Mn3CdGe2 [P6/mmm] | DFT-LDA | C13 84.42 GPa | C33 259.0 GPa | C44 82.64 GPa | largest local spin magnetic moment μ_spin 1.834 μ_B | MAE per atom (> 0 for easy axis) -0.068 meV atom⁻¹ | MCA energy density (+ easy axis, − easy plane) -0.732 MJ/m³
Cs2Rb2HgBi2 [No. 166] | GGA-PBEsol | C13 5.88 GPa | C33 26.11 GPa | C44 1.98 GPa | Poisson's ratio (Voigt–Reuss–Hill average) 0.332
Mn2CoMoO6 [No. 146] | GGA-PBEsol | C13 215.8 GPa | C33 399.9 GPa | C44 115.1 GPa | Poisson's ratio (Voigt–Reuss–Hill average) 0.384 | isotropic aggregate V_P 7.021 km s⁻¹ | v_t (polycrystal) 3.044 km s⁻¹
MoZn2Ga [No. 123] | GGA-PBEsol | C13 123.7 GPa | C33 205.8 GPa | C44 92.60 GPa | polarization-averaged intraband plasma energy 4.801 eV | bare in-plane plasma frequency ω_p,ab 5.123 eV | Drude ħω_p (c-axis component) 4.081 eV
ZnAlPSe [No. 160] | GGA-PBEsol | C13 43.08 GPa | C33 143.8 GPa | C44 32.72 GPa | Poisson's ratio (Voigt–Reuss–Hill average) 0.289 | isotropic aggregate V_P 5.651 km s⁻¹ | v_t (polycrystal) 3.077 km s⁻¹
Be5S4Te [No. 119] | GGA-PBEsol | C13 58.60 GPa | C33 139.1 GPa | C44 71.78 GPa | Poisson's ratio (Voigt–Reuss–Hill average) 0.225 | isotropic aggregate V_P 7.187 km s⁻¹ | v_t (polycrystal) 4.281 km s⁻¹
TiNbSb [I4mm] | r²SCAN | C13 87.68 GPa | C33 312.8 GPa | C44 79.58 GPa | Poisson's ratio (Voigt–Reuss–Hill average) 0.263 | isotropic aggregate V_P 5.718 km s⁻¹ | v_t (polycrystal) 3.245 km s⁻¹
Ca2GeSiN4 [No. 82] | GGA-PBEsol | C13 99.74 GPa | C33 119.4 GPa | C44 96.29 GPa | Poisson's ratio (Voigt–Reuss–Hill average) 0.286 | isotropic aggregate V_P 7.429 km s⁻¹ | v_t (polycrystal) 4.068 km s⁻¹
MgCd5S3Se3 [No. 156] | GGA-PBEsol | C13 39.99 GPa | C33 86.10 GPa | C44 13.76 GPa | Poisson's ratio (Voigt–Reuss–Hill average) 0.368 | isotropic aggregate V_P 3.951 km s⁻¹ | v_t (polycrystal) 1.807 km s⁻¹
NaIn3P2Se2 [No. 115] | GGA-PBEsol | C13 32.96 GPa | C33 62.29 GPa | C44 4.61 GPa | Poisson's ratio (Voigt–Reuss–Hill average) 0.387 | isotropic aggregate V_P 3.627 km s⁻¹ | v_t (polycrystal) 1.557 km s⁻¹
Li4CuBr5 [No. 160] | GGA-PBEsol | C13 17.20 GPa | C33 38.54 GPa | C44 5.43 GPa | Poisson's ratio (Voigt–Reuss–Hill average) 0.371 | isotropic aggregate V_P 3.196 km s⁻¹ | v_t (polycrystal) 1.448 km s⁻¹
Ga2AlIn2N5 [No. 160] | GGA-PBEsol | C13 89.20 GPa | C33 347.5 GPa | C44 59.97 GPa | Poisson's ratio (Voigt–Reuss–Hill average) 0.300 | empirical Vickers hardness estimate 11.33 GPa | isotropic aggregate V_P 6.590 km s⁻¹
YZrZn2 [No. 123] | GGA-PBEsol | C13 74.69 GPa | C33 117.4 GPa | C44 56.72 GPa | Poisson's ratio (Voigt–Reuss–Hill average) 0.315 | isotropic aggregate V_P 4.580 km s⁻¹ | v_t (polycrystal) 2.382 km s⁻¹
TiPb2O6 [No. 162] | WC | C13 116.0 GPa | C33 179.1 GPa | C44 97.57 GPa | Poisson's ratio (Voigt–Reuss–Hill average) 0.301 | isotropic aggregate V_P 5.585 km s⁻¹ | v_t (polycrystal) 2.978 km s⁻¹
NiCu2Si [No. 119] | GGA-PBEsol | C13 180.1 GPa | C33 230.5 GPa | C44 87.73 GPa | Poisson's ratio (Voigt–Reuss–Hill average) 0.366 | isotropic aggregate V_P 5.794 km s⁻¹ | v_t (polycrystal) 2.660 km s⁻¹